Calculated properties

## Hf6C5 (C2/m)
PBE results
conventional cell volume (22 atoms): 300.3 Å³

## CaSnSe2 (P4/mmm)
r2SCAN+rVV10 results
volume of the unit cell (Z = 1): 105.6 Å³

## LaPtGe2Si (I4mm)
OFR2 results
conventional cell volume: 192.8 Å³
number of atoms in the cell: 10

## NH4PH2Se2 (Cmme)
r2SCAN+rVV10 results
unit cell volume: 548.0 Å³
number of formula units Z: 4